Simulation summary

| formula | symmetry | system | measured | functional | conduction-electron plasma energy [eV] |
|---|---|---|---|---|---|
| monoclinic Hf3K2Se6 | C2/m | - | - | r2SCAN+rVV10, from the optical spectrum | 3.33 |
| triclinic Hg4H2ClF2 | P-1 | - | - | r2SCAN+rVV10, from the optical spectrum | 5.02 |
| monoclinic MgCu3S8 | C2/m | - | - | r2SCAN, from the optical spectrum | 3.64 |
| tetragonal Ta3O7 | I-4m2 | - | - | r2SCAN+rVV10, from the optical spectrum | 2.48 |
| fluorite-type CoSi2 | - | wavelength: 633, thickness: 10 | plasma energy = 5.8 eV (optical) | PBEsol, from the optical spectrum | 6.46 |
| hexagonal SnHgNa | P6_3/mmc | - | - | r2SCAN+rVV10, from the optical spectrum | 5.64 |
| tetragonal Tl2Te2Br | I4/mmm | - | - | r2SCAN+rVV10, from the optical spectrum | 5.46 |
| ZrNi2Al5 | I4/mmm | wavelength: 633, thickness: 10 | - | r2SCAN, from the optical spectrum | 4.20 |
| Li3Sr2Al | P63/mmc | wavelength: 300, thickness: 10 | - | PBE, from the optical spectrum | 2.79 |
| tetragonal TlCaP | P4/nmm | - | - | r2SCAN+rVV10, from the optical spectrum | 3.03 |
| orthorhombic BiSr | Cmcm | - | - | r2SCAN, from the optical spectrum | 3.39 |
| tetragonal Pb2Cd2Ba | I4/mmm | - | - | r2SCAN, from the optical spectrum | 5.53 |